First-principles data

Within r2SCAN+rVV10, β-stannous selenide is found to have a unit cell volume of 211.6 Å³, a number of formula units Z of 4 and a volume per atom of 26.45 Å³. Within EAM (force field), MoPtPdCu (F-43m) is found to have a unit cell volume of 236.9 Å³ and a number of formula units Z of 4. Within PBE+D3(BJ), 1T-tantalum disulphide (P-3m1) is found to have a unit cell volume of 55.43 Å³ and a number of atoms in the cell of 3. Within PBEsol+D3(BJ), MgAl4As4Se (R3m) is found to have a unit cell volume (hexagonal axes) of 694.1 Å³ and a number of atoms in the cell of 30.